First-principles data

At the PET-OMAD-S (machine-learned potential) level, Mg2SSe (space group R-3m) shows a unit cell volume (hexagonal axes) of 225.1 Å³ and a number of atoms in the cell of 12.
According to DFT-PBEsol, Zr<sub>7</sub>TaCo<sub>2</sub>Ni<sub>2</sub> intermetallic (space group Cmm2) has a cell volume V (24 atoms) of 414.1 Å³.
At the PET-OMAD-S (machine-learned potential) level, Mg<sub>2</sub>CdWTe<sub>6</sub> (magnesium cadmium tungsten telluride) (space group I4/m) shows a volume of the unit cell (20 atoms) of 586.7 Å³ and a volume per atom of 29.34 Å³.
According to r²SCAN+rVV10, Zn<sub>2</sub>TeO<sub>3</sub>Cl<sub>2</sub> (space group Pccn) has a unit-cell volume of 1210 Å³ and a number of atoms in the cell of 64.
According to r²SCAN+rVV10, Rb2HgZn2Se4 (space group C2/m) has a unit cell volume of 490.1 Å³, a number of atoms in the cell of 18 and a volume per atom of 27.23 Å³.
According to WC, GaSrGeH (space group P3m1) has a unit cell volume of 75.06 Å³ and a number of atoms in the cell of 4.
According to DFT-r2SCAN, HfSiS (space group P4/nmm) has a unit cell volume (6 atoms) of 99.78 Å³.
At the DFT-PBE level, orthorhombic TaLaO<sub>4</sub> shows a unit cell volume (Z = 4) of 337.4 Å³.
According to r²SCAN+D4, La2BiTe (space group R-3m) has a unit cell volume (hexagonal axes, Z = 3) of 423.4 Å³.
According to DFT-HSE06, Ca2Au2Ag2SiGe3 (space group C2) has a volume of the conventional unit cell of 402.0 Å³ and a number of atoms in the cell of 20.
According to SevenNet-0 (machine-learned potential), In2AlN3 (space group Pm) has a volume of the unit cell (Z = 2) of 169.5 Å³ and a volume per atom of 14.12 Å³.
At the r²SCAN+rVV10 level, Ni3Bi2S2 (space group R-3m) shows a unit cell volume (hexagonal axes) of 370.9 Å³ and a number of formula units Z of 3.